Computed values

At the GGA-PBEsol level, the half-Heusler NiScSb(110) surface (8.5 Å thin film) shows a surface ionization energy of 3.9 eV.
At the HSE level, the M-NbYO$_4$(010) surface (terminated by 2 O, with Y beneath, from the bulk band edges) shows a surface ionization energy of 8.4 eV.
According to r²SCAN, the ZnNa$_2$S$_2$(110) surface (#72) (Na-terminated, with S beneath, from the bulk band edges) has a surface ionization energy of 3.9 eV.
According to HSE, the Lu$_4$Ba$_3$O$_9$(01$\bar{1}$2) surface (#155) (BaO-terminated, with O beneath, from the bulk band edges) has a surface ionization energy of 4.9 eV.
At the r²SCAN level, the GaZn$_2$PN$_4$(001) surface (#82) (terminated by a half-occupied layer of N, with ZnP beneath, from the bulk band edges) shows a surface ionization energy of 7.6 eV.
According to r2SCAN+rVV10, the (001) surface of C5H3ClCuNS (P21/c) (ending in H over H, C (out of CH), C (out of CN), Cl (out of CSCl), C, C, CS (out of CSCl), N (out of CN), H (out of CH), Cu and H, from the bulk band edges) has a surface ionization energy of 4.4 eV.
According to r²SCAN, the TiIn$_2$MgO$_6$(11$\bar{2}$0) surface (#146) (terminated by 2 O, with O beneath, from the bulk band edges) has a surface ionization energy of 7.3 eV.
At the DFT-LDA level, the (100) surface of In2Al3P3As2 (Imm2) (8.1 Å film) shows a surface ionization energy of 5.5 eV.